Calculated properties

Crystal  Space group  Case  Theory  Result  experiment
TiV2N3  P-3m1, no. 164  double counting: following, bands: r2scan, kelvin: 600  r2SCAN+DMFT at 600 K  magnetic-ion character at the poorer band edge in DMFT, set to 0 if gapless or if a wide band determines the gap 0.00 %  -
antimony sulfobromide  Pnma, no. 62  -  r2SCAN0  calculated band-gap energy 3.35 eV  optical gap = 2.22 eV (optical absorption)